DFT results

Compound, Space group, Theory, Remark, Result, experimental value
w-aluminum nitride, -, PBEsol on HSE06 bands + SOC, -, "isotropically averaged electron mobility μe at 300 K 807.0 cm² V⁻¹ s⁻¹; electron mobility (⊥ c, 300 K) 935.0 cm² V⁻¹ s⁻¹; c-axis electron mobility μn (300 K) 551.1 cm² V⁻¹ s⁻¹; average electron mobility in the strained plane at 300 K 935.0 cm² V⁻¹ s⁻¹; electron mobility μ⊥ (perpendicular to the strained plane, T = 300 K) 551.1 cm² V⁻¹ s⁻¹; μh (300 K, directional average) 68.83 cm² V⁻¹ s⁻¹", "electron mobility = 426 cm²/(V s), hole mobility = 14 cm²/(V s) (298 K)"
YC6, Pm-3m, DFT-PBEsol, without LO-TO splitting, highest optical phonon frequency at Γ 1570 cm-1, -